DFT results

Formula  Space group  Theory  Remark  Result
Mg<sub>3</sub>ZrRh<sub>2</sub>  No. 38  DFT (r2SCAN)  -  bare conduction-electron plasma energy E<sub>p</sub> 1.94 eV; minimum unscreened plasma energy over polarizations 1.79 eV; position of the lowest plasmon resonance 12.92 eV; solar-weighted absorptance of an optically thick sample 43 %; T<sub>lum</sub> (film thickness 10 nm) 24 %; spectral width of the indefinite-permittivity range 0.00 eV
Ni5SnAs  P4/mmm  DFT (r2SCAN)  -  electronic density of states at the Fermi level N(E<sub>F</sub>) 0.70 per eV per atom
R32 Ni<sub>3</sub>S<sub>2</sub>(10-11)/I4/mmm NbPd<sub>3</sub>(001) interface  -  r2SCAN+rVV10  -  separation work 3.31 J/m²; smallest cross-interface atomic separation 2.37 Å; Φ(Ni<sub>3</sub>S<sub>2</sub>) − Φ(NbPd<sub>3</sub>) -0.0694 eV
MnAlH<sub>6</sub>  No. 148  DFT (r2SCAN)  doubtful: it relaxed to a cell whose proportions differ from the given one's by over 8%  lowest zone-center optical phonon frequency (negative if imaginary) 265.9 1/cm